1. Hf2Co3Al in P63/mmc: r2SCAN Fermi-level DOS including spin-orbit effects 0.82 per eV per atom, cohesive energy with SOC 5.29 eV atom⁻¹
2. C12H21NO2 in P-1: r²SCAN+rVV10 electron effective mass along a 1.8 m_0
3. pyrite-type PdAs2: r2SCAN reflectivity at 450 nm 57 %, reflectivity at 550 nm 60 %, reflectivity at 633 nm 58 %, reflectivity at 650 nm 58 %
4. Ga2NiAc in Cmmm: r2SCAN reflectivity at 450 nm 43 %, reflectivity at 550 nm 46 %, reflectivity at 633 nm 51 %, reflectivity at 650 nm 52 %
5. Bi4Te3Se3 in Cm: r²SCAN+rVV10 DOS effective mass m*_DOS (holes) 0.23 m_0, 300 K effective density of valence-band states NV 2.9e+18 cm⁻³, energy separation between the two highest valence bands 0.65 eV
6. Ag (001) on LiCl (001): r²SCAN+rVV10 (remark: this method failed a lab check: a work of adhesion's change between two substrates) ideal work of separation 0.380 J m-2, W_adh (upper limit 2 × metal surface energy) 0.375 J m-2, θc 135 deg
7. U2SbN2 in I4/mmm, (101) surface, 3.6 Å thick: LDA magnetic moment per atom 0.60 μ_B/atom
8. ScP3O9 in Cc: r2SCAN number of 3d electrons per scandium atom in filled states 1.1, VBM-referenced center of mass of the occupied Sc 3d partial DOS -3.34 eV, number of 3p electrons per phosphorus atom in filled states 1.1, VBM-referenced center of mass of the occupied P 3p partial DOS -5.70 eV, number of 2p electrons per oxygen atom in filled states 5.0, VBM-referenced center of mass of the occupied O 2p partial DOS -2.78 eV
9. HgPaCl4 in Imma: r²SCAN+rVV10 heat of formation -1.75 eV atom⁻¹
10. Pd4ZrHf2As4 in I-42m: HSE06 calculated bandgap energy 0.75 eV
11. BeLi2SiS4 in I-4: r2SCAN average on-site harmonic force constant for lithium 48 N/m, average on-site harmonic force constant for beryllium 128 N/m, average on-site harmonic force constant for silicon 316 N/m, average on-site harmonic force constant for sulfur 164 N/m
12. Ni2Cu2Co in I4mm: HSE06 calculated bandgap energy 0.00 eV
13. GaCd2AgSe4 in Pm: r²SCAN+rVV10 minimum Ga–Se interatomic distance 2.38 Å, minimum Cd–Se interatomic distance 2.53 Å, minimum Ag–Se interatomic distance 2.56 Å
14. W5As4 in I4/m, on the lattice of W5P4: r2SCAN mean nearest-neighbour (NN) spacing 2.466 Å, ⟨d⟩ from the As site to its 6 NNs 2.577 Å
15. Na2PSeS2 in C2/m: r²SCAN shifted to the HSE06 gap principal refractive index at 589 nm (axis inclined 27° to c) 2.06, n (E ∥ b, λ = 589 nm) 2.22, refractive index at 589 nm in a direction 12° from the a axis 2.22
16. Gd2AlGe2 in C2/c: r2SCAN mean Gd Bader volume 19.1 Å³, mean Al Bader volume 16.3 Å³, mean Ge Bader volume 26.9 Å³
17. cubic perovskite CoTlF3, at 300 kelvin: r²SCAN+U median mean free path Λ of thermal energy carriers 3.3 nm, median group speed of heat-conducting phonon modes 2.1 km s⁻¹, median relaxation time of heat-carrying phonons 1.3 ps
18. HfS3 in Cmcm: HSE06 + SOC intrinsic charge-carrier density (ni, 900 K) 1.9e+15 cm⁻³
19. MnTh2Se5 in C2/c: r²SCAN+rVV10 heat of formation -1.77 eV atom⁻¹
20. C20H44Li2N4 in P-1: r²SCAN+rVV10 electron DOS mass mde 5.6 m_0, effective conduction band density of states (300 K) 3.4e+20 cm⁻³, splitting between the lowest and second-lowest conduction bands 0.21 eV, effective hole mass 7.4 m_0, DOS effective mass m*_DOS (holes) 5.7 m_0, 300 K effective density of valence-band states NV 3.4e+20 cm⁻³
21. PtSr2Si3 in P6/mmm: r2SCAN optical absorption per unit volume of a small spherical particle in water between 400 and 700 nm 13 μm²/μm³, optical absorption per unit volume of a small spherical particle in water between 700 and 1350 nm 8.0 μm²/μm³
22. Pd2MgLaP2 in P-3m1: r2SCAN resistivity at 300 K with current parallel to a 36 μΩ-cm, c-axis resistivity at 300 K 190 μΩ-cm
23. Ba2La2O5 in Pnma, holes: HSE06 + SOC maximum power factor per unit relaxation time (PF/τ) at 300 K 27 ×10¹⁰ W/(m K² s), maximum power factor per unit relaxation time (PF/τ) at 600 K 44 ×10¹⁰ W/(m K² s), maximum power factor per unit relaxation time (PF/τ) at 900 K 51 ×10¹⁰ W/(m K² s)
24. V6Pb2BaO18 in C2: PET-OMAD-S+D3(BJ) (machine-learned potential) (remark: without LO-TO splitting) highest Γ-point phonon frequency 962 cm-1